## Sr(OH)$_{2}$·H$_{2}$O [No. 6]
HSE06 results
computed E$_{g}$: 6.49 eV

## BaCu$_{3}$AsS [No. 156]
HSE06 results
computed E$_{g}$: 1.21 eV

## bismuth orthoarsenate [No. 125]
HSE06 results
computed E$_{g}$: 2.86 eV

## ordered Hg$_{0.75}$Zn$_{0.25}$I [No. 2]
HSE06 results
computed E$_{g}$: 1.97 eV

## CuPt-ordered GaP$_{0.5}$As$_{0.5}$, +2% uniaxial strain along [11-20], other dimensions held
PBE0@PBE results
computed E$_{g}$: 1.90 eV
lab value: unstrained GaP0.5As0.5 (alloy, F-43m): band gap = 2.05 eV

## YSI [No. 59]
r2SCAN+rVV10 results
computed E$_{g}$: 2.95 eV

## Sr4AuN2Cl [P2/m]
HSE06 results
computed E$_{g}$: 1.62 eV

## B1 burnt lime, at 4 GPa
GW (G0W0@PBE) results
computed E$_{g}$: 5.93 eV
lab value: CaO (NaCl type, Fm-3m) at ambient pressure: band gap = 7.0 eV (approximate value)